First-principles data

| compound | symmetry | theory | result |
|---|---|---|---|
| Ag1 Bi2 Na1 Te4 | Imma, orthorhombic | r2SCAN+rVV10 | unit cell volume (Z = 4) 974.1 Å³ |
| Ge2 V1 | P6_222, hexagonal | DFT-PBEsol | volume of the unit cell 128.6 Å³; number of atoms in the cell 9 |
| Ga1 In1 Se1 Te1 | Cm, monoclinic | rev-vdW-DF2 | unit cell volume 221.8 Å³; number of formula units Z 2 |
| Li2SrNpF8 | C2 | r2SCAN+U | cell volume (Z = 2) 314.9 Å³; volume per atom 13.12 Å³ |
| ScZrNi4Ga2 | Amm2 | DFT-HSE06 | conventional cell volume (16 atoms) 229.8 Å³ |
| As1 Te2 Tl1 | P2_1, monoclinic | DFT-r2SCAN | unit cell volume 268.9 Å³; number of atoms in the cell 8; volume per atom 33.61 Å³ |
| Al3 As3 Ga1 Sb1 | Pmm2, orthorhombic | DFT-PBEsol | unit-cell volume 194.3 Å³; number of formula units Z 1 |
| Cl1 Cu1 Te3 Y2 | P3m1, trigonal | DFT-r2SCAN | unit cell volume 210.7 Å³; number of atoms in the cell 7 |